Computed values

When lead titanium bromide (PbTiBr6) (R3, #146) is calculated with DFT-LDA, the conventional cell volume (hexagonal axes, 24 atoms) is 708.3 Å³ and the volume per atom is 29.51 Å³.

We ran r2SCAN+U+rVV10 on Cs2MnCl5 (P4/mmm) and found that its unit cell volume (8 atoms) is 258.7 Å³.

We ran r2SCAN meta-GGA on Fe6BSiGe (P-6, #174) and found that its cell volume is 99.36 Å³ and its number of formula units Z is 1.

We ran DFT (PBE) on vanadium tungsten nitride (V2W5N7) (Amm2, #38) and found that its cell volume V (Z = 2) is 276.9 Å³.

When bismuth (P4/nmm, #129) is calculated with DFT (PBE), the unit cell volume (2 atoms) is 70.49 Å³ and the volume per atom is 35.24 Å³.

When orthorhombic SrCuO2 is calculated with r2SCAN+SOC, the conventional cell volume is 228.0 Å³, the number of formula units Z is 4 and the volume per atom is 14.25 Å³.

We ran DFT (PBEsol) on intermetallic V4Re (I4/m, #87) and found that its unit cell volume (Z = 2) is 132.6 Å³.

When Y5Ge3N (P6_3/mcm, #193) is calculated with r2SCAN+rVV10, the volume of the unit cell is 389.3 Å³ and the number of formula units Z is 2.